InAgBaSe₃ (space group P2₁/m, monoclinic) / r2SCAN+rVV10 shifted to the HSE06 gap / refractive index at long wavelengths: 2.74 / electronic permittivity: 7.51 / refractive index at 589 nm: 3.11 / birefringence at long wavelengths: 0.085 / birefringence at 589 nm: 0.186 / onset of direct absorption at 1 per μm: 1.70 eV
K₂F₃ (space group Imma, orthorhombic) / r2SCAN shifted to the HSE06 gap / onset of direct absorption at 1 per μm: 3.13 eV / calculated onset above band gap: 0.18 eV / onset of direct absorption at 10 per μm: 5.29 eV / direct absorption at 589 nm: 0.00 per μm / efficiency of an ideal solar cell 0.5 μm thick by direct absorption: 2.5 %
Fm-3m Au(111) on I41/amd YVO4(110) / r2SCAN+rVV10 with HSE06 band edges (remark: this method failed a lab check: a barrier's change between two metals on one substrate) / electron barrier: 0.612 eV / hole barrier: 3.84 eV
Pt₃Pd₂Ni (space group C2/c, monoclinic) / r2SCAN / formation energy: 0.0 eV per atom
InAl3N4 (space group Cm) / r2SCAN / formation energy: -1.2 eV per atom
NiTi2S4 (space group C2/m), (20-1) surface, ending in S over Ti / r2SCAN / tensile surface stress averaged over directions: 0.9 N/m
CdBiCsTe₃ (space group Cmcm, orthorhombic), atoms: as cut, against: water / G₀W₀@r2SCAN / calculated band gap by G0W0: 1.51 eV
PbNa₄O₄ (space group P1̄, triclinic), temperature: 300 K / r2SCAN / frequency below which heat is carried (50%): 39 cm-1 / frequency below which heat is carried (90%): 145 cm-1